When VInBiF6 (space group P3) is calculated with GGA-PBEsol (remark: doubtful: the gap is so narrow that the bands may be inverted), the harmonic mean of the directional hole effective masses is 4.397 m_e.
When trigonal CsLuCdBr₆ (cesium lutetium cadmium bromide) (space group P312, trigonal) is calculated with mBEEF (remark: doubtful), the harmonic mean of the directional hole effective masses is 6.728 m_e.
We ran AM05 on rhombohedral CsKNb₂O₆ (cesium potassium niobium oxide) (space group R3m, rhombohedral) (remark: doubtful) and found that its harmonic mean of the directional hole effective masses is 1.943 m_e.
When monoclinic BiLaO₂Se (space group P2₁/m, monoclinic) is calculated with TASK (remark: doubtful), the harmonic mean of the directional hole effective masses is 1.058 m_e.
We ran r2SCAN+SOC on triclinic GaAlZn₂Ag₂Se₆ (space group P1, triclinic) (remark: doubtful) and found that its harmonic mean of the directional hole effective masses is 0.914 m_e.
When tetragonal ZnSr₃N₂O (space group P4/mmm, tetragonal) is calculated with vdW-DF2, the harmonic mean of the directional hole effective masses is 0.703 m_e.
When trigonal Ca₂SrBaO₂Se₂ (space group P3m1, trigonal) is calculated with GGA-PBEsol, the harmonic mean of the directional hole effective masses is 1.254 m_e, the G_VRH is 19.62 GPa, the E_VRH is 52.01 GPa, the elastic stiffness coefficient c11 is 71.32 GPa and the elastic stiffness coefficient c12 is 36.54 GPa.
When tetragonal MnMg₃Se₄ (manganese magnesium selenide) (space group P4̄2m, tetragonal) is calculated with HISS (remark: doubtful), the harmonic mean of the directional hole effective masses is 0.747 m_e.